DFT results

| Formula | Method | Remark | Result |
|---|---|---|---|
| Si1−xGex (x = 0.875)–AlxGa1−xAs (x = 0.4375) heterointerface on a (110) GaAs substrate | HSE06 + SOC | - | hole barrier from the first layer into the second 0.798 eV; calculated first layer's gap 0.764 eV; calculated second layer's gap 1.921 eV |
| BaxCa1−xHfO3 (x = 0.5)–KNbO3 heterointerface on a (001) Ba0.5Ca0.5HfO3 substrate | a dielectric-dependent hybrid + SOC | - | hole barrier from the first layer into the second -0.673 eV; calculated first layer's gap 6.05 eV; calculated second layer's gap 2.73 eV |
| CdS1−xSex (x = 0.625)–AlxGa1−xSb (x = 0.625) heterointerface on a (110) In0.8125Ga0.1875As substrate | HSE06 + SOC | - | hole barrier from the first layer into the second -1.611 eV; calculated first layer's gap 1.592 eV; calculated second layer's gap 1.007 eV |
| PbHfO3–SrxPb1−xZrO3 (x = 0.5) heterointerface on a (001) PbHfO3 substrate | a dielectric-dependent hybrid + SOC | - | hole barrier from the first layer into the second -0.046 eV; calculated first layer's gap 3.484 eV; calculated second layer's gap 4.290 eV |
| LaAlxY1−xO3 (x = 0.75)–CaHfxSn1−xO3 (x = 0.25) heterointerface on a (001) SrTiO3 substrate | a dielectric-dependent hybrid + SOC | - | hole barrier from the first layer into the second 0.624 eV; calculated first layer's gap 6.404 eV; calculated second layer's gap 5.874 eV |
| YxBi1−xInO3 (x = 0.5)–BaxSr1−xTiO3 (x = 0.5) heterointerface on a (001) Ba0.5Sr0.5TiO3 substrate | a dielectric-dependent hybrid + SOC | - | hole barrier from the first layer into the second 0.568 eV; calculated first layer's gap 4.194 eV; calculated second layer's gap 3.286 eV |
| AlxGa1−xN (x = 0.0625)–AlN heterointerface on a (0001) AlN substrate | HSE06 + SOC | this method failed a lab check: barrier for holes | hole barrier from the first layer into the second 0.838 eV |
| K0.5Na0.5TaO3/K0.5Ag0.5Ta0.25Nb0.75O3 on K0.5Na0.5TaO3(001) | a dielectric-dependent hybrid + SOC | - | hole barrier from the first layer into the second -0.459 eV; calculated first layer's gap 3.946 eV; calculated second layer's gap 2.807 eV |
| Ba0.5Pb0.5Hf0.75Ge0.25O3–CaHfxSn1−xO3 (x = 0.75) heterointerface on a (001) KTa0.75Nb0.25O3 substrate | a dielectric-dependent hybrid + SOC | - | hole barrier from the first layer into the second 0.907 eV; calculated first layer's gap 4.139 eV; calculated second layer's gap 6.619 eV |
| AlN–AlxGa1−xN (x = 0.375) heterointerface on a (0001) GaN substrate | HSE06 + SOC | this method failed a lab check: barrier for holes | hole barrier from the first layer into the second -0.255 eV |
| GaSb–In0.4375Al0.375Ga0.1875As0.4375Sb0.5625 heterointerface on a (001) GaSb substrate | HSE06 + SOC | - | hole barrier from the first layer into the second 0.359 eV; calculated first layer's gap 0.589 eV; calculated second layer's gap 0.811 eV |
| NaTaO3–LaxY1−xGaO3 (x = 0.5) heterointerface on a (001) SrTiO3 substrate | a dielectric-dependent hybrid + SOC | - | hole barrier from the first layer into the second -0.146 eV; calculated first layer's gap 4.452 eV; calculated second layer's gap 5.928 eV |